Simulation summary

We ran PBEsol on NbRu2Cu (space group Fm-3m) and found that its volume is 13.9 Å^3/atom.

When Sr4Al6O12Te (space group I-43m) is calculated with r2SCAN, the average on-site force constant of Sr is 95 N/m, the average on-site force constant of Al is 496 N/m, the average on-site force constant of O is 288 N/m and the average on-site force constant of Te is 43 N/m.

When Mn3Fe7Co2Pd2 (space group P4mm) (on the lattice of Mn3Fe7Pt2Pd2) is calculated with HISS, the computed bandgap is 0.00 eV.

When triclinic O13 Te5 Y2 (space group P-1) is calculated with r2SCAN+rVV10, the Y-projected mean phonon frequency is 186 cm⁻¹, the Te-projected mean phonon frequency is 185 cm⁻¹ and the O-projected mean phonon frequency is 411 cm⁻¹.

We ran r2SCAN on cubic Ge1 Mn1 V6 (space group Pm-3) and found that its logarithmic volume derivative of the magnetic moment is 4.13 and its inverse volume compressibility is 166 GPa.

When rhombohedral Bi1 Cl6 Sc1 (space group R3) is calculated with r2SCAN, the formation energy per atom is -1.80 eV/atom.

When orthorhombic Rb1 Sb1 (space group P2_12_12_1) (on the r2SCAN+rVV10 structure) is calculated with G0W0@HSE06, the computed min. direct gap is 1.56 eV. When it is measured, the band gap is 0.88 eV.

We ran r2SCAN on cubic Al2 Cu1 S4 (space group Fd-3m) and found that its formation energy per atom is -0.96 eV/atom.